Computed values

TiSi$_3$C$_4$ [Amm2, #38], +1% equibiaxial strain in (001)
functional: r²SCAN
distance from carbon to the furthest atom in its first coordination sphere: 2.022 angstrom
strain along the (001) plane normal: -0.865 %

C$_{20}$H$_{16}$Br$_2$ [P-1, #2], -1.5% equibiaxial strain in (001)
functional: HSE06+D3
distance from carbon to the furthest atom in its first coordination sphere: 1.484 angstrom
strain along the (001) plane normal: 0.597 %